- orthorhombic AlPSe4 (I222, no. 23): r²SCAN+rVV10 vibrational entropy (50 K) 41.4 J/(mol K), vibrational entropy (100 K) 89.4 J/(mol K), vibrational entropy (200 K) 160.8 J/(mol K), vibrational entropy (298 K) 211.8 J/(mol K), vibrational entropy (600 K) 310.2 J/(mol K), vibrational entropy (1000 K) 385.2 J/(mol K)
- trigonal Ca10(AsO4)6Se (P-3, no. 147): DFT-r2SCAN vibrational entropy (50 K) 66 J/(mol K), vibrational entropy (100 K) 242 J/(mol K), vibrational entropy (200 K) 594 J/(mol K), vibrational entropy (298 K) 877 J/(mol K), vibrational entropy (600 K) 1484 J/(mol K), vibrational entropy (1000 K) 1976 J/(mol K)